a dielectric-dependent hybrid + spin-orbit coupling gives the KTaO3–K0.5Ag0.5Ta0.75Nb0.25O3 heterointerface on a (001) La0.5Y0.5ScO3 substrate a band offset VBM(first layer) − VBM(second layer) of -0.314 eV, a theoretical Eg(first layer) of 3.753 eV and a theoretical Eg(second layer) of 3.209 eV.
a dielectric-dependent hybrid + spin-orbit coupling gives the KNbO3–Y0.5La0.5ScO3 heterointerface on a (001) KTaO3 substrate a band offset VBM(first layer) − VBM(second layer) of 0.186 eV, a theoretical Eg(first layer) of 2.90 eV and a theoretical Eg(second layer) of 6.32 eV.
a dielectric-dependent hybrid + spin-orbit coupling predicts that the LaGaO3–NaSbO3 heterointerface on a (001) LaAl0.5Ga0.5O3 substrate has a band offset VBM(first layer) − VBM(second layer) of 0.742 eV, a theoretical Eg(first layer) of 6.04 eV and a theoretical Eg(second layer) of 3.76 eV.
a dielectric-dependent hybrid + spin-orbit coupling gives the PbTiO3–AgSbO3 heterointerface on a (001) AgSbO3 substrate a band offset VBM(first layer) − VBM(second layer) of 0.576 eV, a theoretical Eg(first layer) of 2.404 eV and a theoretical Eg(second layer) of 1.001 eV.
HSE06 + spin-orbit coupling gives Hg0.3125Mg0.6875S0.5Te0.5/In0.25Al0.75As0.1875Sb0.8125 on InAs(110) a band offset VBM(first layer) − VBM(second layer) of -0.976 eV, a theoretical Eg(first layer) of 1.622 eV and a theoretical Eg(second layer) of 1.282 eV.
a dielectric-dependent hybrid + spin-orbit coupling predicts that the β-Ga2O3–β-AlGaO3 heterointerface on a (010) β-AlGaO3 substrate (remark: this method failed a lab check: barrier for holes) has a band offset VBM(first layer) − VBM(second layer) of 0.018 eV.
a dielectric-dependent hybrid + spin-orbit coupling predicts that the PbHfO3–PbTiO3 heterointerface on a (001) KTaO3 substrate has a band offset VBM(first layer) − VBM(second layer) of -0.303 eV, a theoretical Eg(first layer) of 3.05 eV and a theoretical Eg(second layer) of 2.37 eV.
a dielectric-dependent hybrid + spin-orbit coupling gives the β-Ga1.5Al0.5O3–β-In0.5Al1.5O3 heterointerface on a (001) β-Ga1.5Al0.5O3 substrate (remark: this method failed a lab check: barrier for holes) a band offset VBM(first layer) − VBM(second layer) of 0.247 eV.
a dielectric-dependent hybrid + spin-orbit coupling predicts that the PbTiO3–SrSnO3 heterointerface on a (001) SrSnO3 substrate has a band offset VBM(first layer) − VBM(second layer) of 1.813 eV, a theoretical Eg(first layer) of 2.291 eV and a theoretical Eg(second layer) of 4.281 eV.
HSE06 + spin-orbit coupling gives the Ge0.875Si0.125–In0.0625Al0.75Ga0.1875As0.8125P0.1875 heterointerface on a (110) GaAs substrate a band offset VBM(first layer) − VBM(second layer) of 1.09 eV, a theoretical Eg(first layer) of 0.764 eV and a theoretical Eg(second layer) of 1.97 eV.
HSE06 + spin-orbit coupling predicts that AlAs/In0.4375Al0.5625P on GaAs(001) has a band offset VBM(first layer) − VBM(second layer) of 0.263 eV, a theoretical Eg(first layer) of 1.97 eV and a theoretical Eg(second layer) of 2.18 eV.
a dielectric-dependent hybrid + spin-orbit coupling predicts that the PbTiO3–NaSbO3 heterointerface on a (001) LaAl0.75Ga0.25O3 substrate has a band offset VBM(first layer) − VBM(second layer) of 2.46 eV, a theoretical Eg(first layer) of 2.16 eV and a theoretical Eg(second layer) of 3.94 eV.
a dielectric-dependent hybrid + spin-orbit coupling predicts that the Pb0.5Ba0.5TiO3–Y0.5Bi0.5Al0.25Sc0.75O3 heterointerface on a (001) LSAT substrate has a band offset VBM(first layer) − VBM(second layer) of -0.022 eV, a theoretical Eg(first layer) of 2.378 eV and a theoretical Eg(second layer) of 4.042 eV.
a dielectric-dependent hybrid + spin-orbit coupling gives the SrTiO3–AgSb0.25Ta0.75O3 heterointerface on a (001) SrTiO3 substrate a band offset VBM(first layer) − VBM(second layer) of -0.122 eV, a theoretical Eg(first layer) of 3.447 eV and a theoretical Eg(second layer) of 3.486 eV.
a dielectric-dependent hybrid + spin-orbit coupling predicts that the Pb0.5Ba0.5TiO3–BaSnO3 heterointerface on a (001) PrScO3 substrate has a band offset VBM(first layer) − VBM(second layer) of 1.304 eV, a theoretical Eg(first layer) of 2.631 eV and a theoretical Eg(second layer) of 3.555 eV.